Simulation summary

- L21 AlMnNi2: DFT-r2SCAN ε1 at 633 nm 1.2, imaginary part of the relative permittivity at 633 nm 12
- monoclinic AlGaO3, Al on the Ga site, at the allowed chemical potentials that minimize its formation energy: r²SCAN with HSE06 band edges energy of formation for net charge 0 with the electron chemical potential at the VBM -0.01 eV